Computed values

When chalcopyrite CuGaTe2 (space group I-42d) (+3% uniaxial strain along [110]) is calculated with PBEsol, the lowest optical-branch frequency at the BZ center (negative for an imaginary mode) is 56.15 1/cm. We ran r²SCAN on the (010) surface of Ca2LaRuO6 (space group Pc) (ending in O over O and CaO) and found that its m_loc of the uppermost Ru sites is 1.39 Bohr magnetons. We ran AM05 on face-centered cubic Pd (-0.75% (111) biaxial strain) and found that its density of states within about 0.2 eV of the Fermi energy is 2.188 states/eV per atom, its mean magnitude of the group velocity on the Fermi surface is 3.019 10⁵ m/s, its E(ε) − E(0) is 1.541 meV/atom and its ⟨σ_∥⟩ (tension positive) is -2.455 GPa. We ran r²SCAN+rVV10 on Cs2NaTl3Cl6 (cesium sodium thallium chloride) (space group C2/m) and found that its energy above the hull (EAH) is 58 meV/atom, its E_coh is 3.16 eV per atom, its volumetric mass density is 4.66 g/cc and its SOC-corrected formation energy is -1.643 eV per atom. We ran r²SCAN on SrVHTeO6 (space group P2_1/c) and found that its electric field gradient (EFG) V_zz at tellurium nuclei is -57.5 ×10²¹ V/m² and its Te-site field-gradient asymmetry parameter is 0.29. When VO2(M1) (space group P2_1/c) is calculated with r²SCAN+U, the V-projected mean phonon frequency is 282 1/cm and the O-projected mean phonon frequency is 434 1/cm. When the Y-Pd-In compound Y5PdIn2 (space group Pbam) is calculated with r²SCAN, the reflectance at 450 nm is 39 %, the reflectance at 550 nm is 49 %, the reflectance at 633 nm is 56 % and the reflectance at 650 nm is 57 %. When C13H10N4Se5 (space group C2) is calculated with HSE06+D3 (remark: doubtful: the cells may differ in a second way, such as a distortion that only some of them made, so their differences needn't come from the stated change), the theoretical bandgap is 1.50 eV. When Tl3SeI (space group P6_3/mmc) is calculated with r²SCAN+rVV10, the conduction-band density-of-states effective mass is 0.47 m0, the effective density of states at the conduction band edge at 300 K is 8e+18 cm^-3, the energy difference between the first and second conduction bands is 0.92 eV, the hole effective mass is 0.54 m0, the effective hole mass for density of states calculations is 1.5 m0 and the valence-band effective DOS at 300 K is 4.4e+19 cm^-3. We ran r²SCAN on Y8P3Se4S (space group R-3m) and found that its reflectance at 450 nm is 19 %, its reflectance at 550 nm is 9 %, its reflectance at 633 nm is 35 % and its reflectance at 650 nm is 42 %. When Mn2HfSe6 (manganese hafnium selenide) (space group C2/m) is calculated with r²SCAN+rVV10, the phonon band centre is 157 1/cm, the first-moment Debye temperature is 302 K, the maximum phonon gap width Δω_max is 0 1/cm, the zero-point vibrational energy is 29.3 meV/atom and the isochoric specific heat capacity (298 K) is 0.279 kJ/(kg K). We ran LDA on the Ru-Rh-Co compound RuRh3Co2 (space group P3m1) and found that its density of states within about 0.2 eV of the Fermi energy is 1.330 states/eV per atom, its degree of spin polarisation around E_F is -16.04 % and its maximum site-projected spin moment is 1.690 Bohr magnetons. We ran r²SCAN+rVV10 with HSE06 band edges on substitutional magnesium on the gallium site (Mg(Ga)) in CuGa2AsTe2 (space group I-4m2) (under the most favorable growth conditions for the defect) and found that its defect formation energy ΔH_D,q (q = 0, E_F = E_V) is 0.79 eV and its defect formation energy ΔH_D,q (q = -1, E_F = E_V) is 0.82 eV. We ran r²SCAN on Ni2PdB (nickel palladium boride) (space group Cmcm) and found that its average partial charge on nickel by Bader partitioning is 0.13 e, its average partial charge on palladium by Bader partitioning is -0.17 e and its average partial charge on boron by Bader partitioning is -0.09 e. We ran r²SCAN on Co3In2S2 (space group R-3m) (remark: without LO-TO splitting) and found that its highest Γ-point phonon frequency is 403 1/cm. When the (110) surface of MgHg2CdS4 (space group I-42m) (ending in Hg2S2 over MgCdS2, from the bulk band edges) is calculated with r²SCAN+rVV10, the surface ionization energy is 6.44 eV. When CdZnS2 (cadmium zinc sulfide) (space group P-4m2) (T/K = 300) is calculated with r²SCAN, the lattice contribution to the thermal conductivity parallel to a is 14 W m-1 K-1, the b-axis lattice thermal conductivity is 14 W m-1 K-1 and the lattice thermal conductivity κ_l in the c direction is 13 W m-1 K-1. When a vacant hydrogen site (Va(H)) in C4H6AgN3 (space group I-42d) (position 16e, fractional coordinates 0.06, 0.62, 0.63, with the crystal's decomposition phases as atomic reservoirs) is calculated with r²SCAN+rVV10 with HSE06 band edges, the defect formation energy ΔH_D,q (q = +1, E_F = E_V) is 1.17 eV, the defect formation energy ΔH_D,q (q = 0, E_F = E_V) is 1.26 eV and the defect formation energy ΔH_D,q (q = -1, E_F = E_V) is 4.01 eV. When sulvanite-type Cu3TaSe4 (space group P-43m) (T/K = 600) is calculated with r²SCAN, the κ_lat is 2.6 W m-1 K-1, the lattice thermal conductivity without isotope scattering is 2.6 W m-1 K-1, the lattice thermal conductivity of a polycrystal with 100 nm grains is 1.6 W m-1 K-1, the lattice contribution to the thermal diffusivity is 1.5 mm²/s, the C_V is 1.79 MJ/(m³ K) and the heat-capacity-weighted anharmonic linewidth-to-frequency ratio in percent is 5.5. When CsV3O8 (space group P21/m) is calculated with r²SCAN, the electric field gradient (EFG) V_zz at cesium nuclei is -8.10 ×10²¹ V/m², the Cs-site field-gradient asymmetry parameter is 0.88, the magnitude of C_Q(Cs) is 0.671 MHz and the highest nuclear quadrupole resonance frequency of cesium is 0.132 MHz. We ran PBEsol on Ti2W2CN (space group I-4m2) and found that its bulk modulus B_0 is 235 GPa. When RbH3P2O6 (space group P-1) is calculated with the RPA on the volume (on r²SCAN's orbitals), the volume in the random-phase approximation is 13.04 Å³ per atom. When Ca3MoO6 (calcium molybdenum oxide) (space group R-3) is calculated with HSE06, the ΔH_f is -2.73 eV per atom. When substitutional arsenic on the silicon site (As(Si)) in Ba2AgSi3 (barium silver silicide) (space group Fddd) (on the 16f position with (x, y, z) = (0.12, 0.47, 0.12)) is calculated with HSE06, the (+1/0) level relative to the valence band maximum is 0.16 eV and the donor ionization energy (+1/0) is 0.01 eV. We ran PBEsol on InYS2 (indium yttrium sulfide) (space group Cmme) and found that its density of states within about 0.2 eV of the Fermi energy is 0.185 states/eV per atom. We ran r²SCAN on Fe3Pt (space group Cmcm) and found that its Fermi-level density of states is 0.61 per eV per atom. When Sc6IrP2 (scandium iridium phosphide) (space group P-62m) is calculated with r²SCAN, the intraband plasma frequency is 2.05 eV, the rms band velocity at the Fermi level is 2.55 ×10⁵ m/s, the resistivity–mean free path product (ρλ) is 31.2 ×10⁻¹⁶ Ω m², the minimum plasma energy ħω_p is 1.46 eV, the maximum Drude plasma frequency is 2.89 eV and the resistivity scaling figure of merit ρλ for the best axis is 15.7 ×10⁻¹⁶ Ω m². When the (101) surface of HfPd4Zn5 (space group P4/mmm) (9.1 Å film) is calculated with WC, the electron work function is 4.05 eV. We ran r²SCAN+rVV10 with HSE06 band edges on substitutional lanthanum on the mercury site (La(Hg)) in MgHg3S4 (magnesium mercury sulfide) (space group P-43m) and found that its (+1/0) level relative to the valence band maximum is 1.36 eV and its donor ionization energy (+1/0) is 0.01 eV. When Mn2PtS6 (space group C2/m) is calculated with r²SCAN+rVV10, the energy above the hull (EAH) is 20 meV/atom, the E_coh is 4.16 eV per atom, the volumetric mass density is 4.80 g/cc and the SOC-corrected formation energy is -0.663 eV per atom. When InScN2 (indium scandium nitride) (space group P-3m1) (ordered P-3m1 structure with 25% unlike-atom pairs) is calculated with PBEsol, the mean atomic volume is 14.0 Å³ per atom. When electrons in the conduction band of Sb2SeS2 (space group Pnma) is calculated with r²SCAN with spin–orbit coupling (remark: The undoped crystal's own electrons and holes change the coefficient by 10 μV/K or more up to 10¹⁸ per cm³ at 600 K and up to 10¹⁹ at 900 K, and the second set's often at heavier doping and lower temperature too. Those values hang on the gap, and on giving electrons and holes the same relaxation time. r2SCAN usually makes a gap too narrow. HSE06 gives these bands a gap of 0.73 eV), the 600 K Seebeck coefficient when doped to 1e+18 carriers per cubic centimeter is -531 uV/K, the 600 K Seebeck coefficient when doped to 1e+19 carriers per cubic centimeter is -451 uV/K, the 600 K Seebeck coefficient when doped to 1e+20 carriers per cubic centimeter is -262 uV/K and the 600 K Seebeck coefficient when doped to 1e+21 carriers per cubic centimeter is -74 uV/K.